{"formula": "LiBeP", "sg": "P4/nmm", "case": "Li on Be's site", "xc": "r²SCAN with HSE06 band edges", "acceptor ionization energy (0/−) [eV]": 0.03, "(0/−) defect level below the bottom of the conduction band [eV]": 1.74}
{"formula": "P-4m2 CdZnTe2(112) [zincblende (110)] on P-4m2 InGaSb2(112) [zincblende (110)], fit 2", "xc": "r²SCAN+rVV10", "interfacial work of separation [J m-2]": 0.96, "minimum distance across the interface [Å]": 2.62, "interfacial dipole [eV]": 0.10}
{"formula": "Cu2ScLuO2Te2", "sg": "#99", "xc": "PBEsol+U+D3(BJ)-ATM", "calculated Eg (direct) [eV]": 1.562}
{"formula": "Rb3Mo2Cl9", "sg": "P63/mmc", "xc": "r²SCAN+U+rVV10", "separation of the two highest valence bands in the VBM spin channel [eV]": 0.00}
{"formula": "AlAuV4B2", "sg": "#187", "xc": "MACE-MPA-0 (machine-learned potential)", "Hill-averaged shear modulus GH [GPa]": 52.83, "Hill-averaged Young's modulus [GPa]": 138.9, "c11 [GPa]": 170.9, "c12 [GPa]": 93.94, "c13 [GPa]": 93.78, "c33 [GPa]": 230.7}
{"formula": "wolframite nickel tungstate", "case": "+0.75% biaxial strain in the (010) plane", "xc": "r²SCAN", "remark": "not the ground state", "lowest zone-center optical phonon frequency (negative if imaginary) [cm⁻¹]": 94.20}
{"formula": "RbVO2(SO4)", "sg": "P212121", "xc": "r²SCAN", "convex hull distance ΔE_hull [meV atom⁻¹]": 0.0, "cohesive energy per atom [eV atom⁻¹]": 4.91, "mass density [g cm⁻³]": 3.25}
{"formula": "AuAs3", "sg": "#122", "xc": "r²SCAN+rVV10", "modulus of rigidity [GPa]": 19, "Young's modulus (Y) [GPa]": 52}
{"formula": "ZnAgF6", "sg": "#148", "xc": "r²SCAN", "V/N [Å^3/atom]": 13}
{"formula": "HgMgP2O7", "sg": "#2", "xc": "r²SCAN", "convex hull distance ΔE_hull [meV atom⁻¹]": 0.0, "cohesive energy per atom [eV atom⁻¹]": 4.86, "mass density [g cm⁻³]": 5.22, "ΔEf with SOC [eV atom⁻¹]": -2.234}
{"formula": "Ga6Ir5Rh", "sg": "#65", "xc": "r²SCAN", "electron occupation of the 4p subshell per gallium atom": 2.1, "band center ε_4p − EF of occupied Ga states [eV]": -5.63}
{"formula": "Sn3Pd5Ca2", "sg": "#36", "xc": "r²SCAN", "V/N [Å^3/atom]": 20}
{"formula": "zinc monoantimonide (ZnSb)", "sg": "#44", "xc": "r²SCAN+rVV10", "ħω_p [eV]": 5.29, "vF,rms [×10⁵ m/s]": 10.4, "resistivity–mean free path product (ρλ) [×10⁻¹⁶ Ω m²]": 21.3, "ωp,min [eV]": 1.90, "ħω_p (max) [eV]": 8.38, "figure of merit ρλ along the optimal transport axis [×10⁻¹⁶ Ω m²]": 10.2}
{"formula": "molybdenum(VI) oxide (MoO3)", "sg": "#63", "case": "(110) slab, outermost layer O, subsurface Mo, from the bulk band edges", "xc": "HSE", "CBM depth below vacuum [eV]": 5.9, "experimental value": "MoO3 (Pnma): surface electron affinity = 6.4 eV"}
{"formula": "Li2K2GeO4", "sg": "#2", "xc": "r²SCAN", "convex hull distance ΔE_hull [meV atom⁻¹]": 2, "cohesive energy per atom [eV atom⁻¹]": 4.24, "mass density [g cm⁻³]": 3.05}
{"formula": "CaMg2NAs", "sg": "P4/mmm", "xc": "MN15", "calculated Eg (direct) [eV]": 2.292, "median optical excitation energy [eV]": 6.162}
{"formula": "ordered LaP0.5Sb0.5", "sg": "#123", "xc": "DFT-LDA", "V/N [Å^3/atom]": 30}
{"formula": "antimony sulfobromide (SbSBr)", "sg": "#62", "case": "conduction-band electrons", "xc": "HSE06 + SOC", "maximum power factor divided by relaxation time at 300 K [×10¹⁰ W/(m K² s)]": 15, "maximum power factor divided by relaxation time at 600 K [×10¹⁰ W/(m K² s)]": 26, "maximum power factor divided by relaxation time at 900 K [×10¹⁰ W/(m K² s)]": 34}
{"formula": "Mo4Ti2Nb3", "sg": "#164", "case": "on the lattice of Nb3W2Mo4", "xc": "GGA-PBEsol", "electron-phonon resistivity at 300 K [μΩ cm]": 30}
{"formula": "P2Se7", "sg": "#2", "xc": "r²SCAN + SOC", "valence-band spin splitting Δv [meV]": 0.00, "spin-splitting coefficient αVB [eV Å]": 0.00, "magnitude of the conduction-band spin splitting [meV]": 0.00, "spin-splitting parameter α of the conduction band [eV Å]": 0.00}
{"formula": "GaTe0.25S0.75", "sg": "#194", "case": "random-alloy phase", "xc": "HSE", "calculated band gap in the presence of spin-orbit coupling [eV]": 2.10, "calculated min. direct gap [eV]": 2.24, "calculated bowing parameter b of the energy gap [eV]": -0.86}
{"formula": "InBa2Ge2", "sg": "#127", "xc": "r²SCAN", "interband part of Im ε(ω) at a photon energy of 0.5 eV": 26, "interband part of Im ε(ω) at a photon energy of 0.75 eV": 39, "interband part of Im ε(ω) at a photon energy of 1 eV": 29, "interband part of Im ε(ω) at a photon energy of 1.25 eV": 20, "interband part of Im ε(ω) at a photon energy of 1.5 eV": 20, "interband part of Im ε(ω) at a photon energy of 2 eV": 20}
{"formula": "ZrCr2O7", "sg": "#58", "xc": "r²SCAN+U", "chromium 3d density of states at the Fermi energy per eV per chromium atom": 0.26, "zirconium 4d density of states at the Fermi energy per eV per zirconium atom": 0.030, "oxygen 2p density of states at the Fermi energy per eV per oxygen atom": 0.075}
{"formula": "InRhTa4", "sg": "#97", "xc": "r²SCAN", "remark": "doubtful: the cell is unstable against strain in DFT", "c11 [GPa]": 230.0, "c12 [GPa]": 218.6, "c13 [GPa]": 155.8, "c33 [GPa]": 303.3, "c44 [GPa]": -26.59}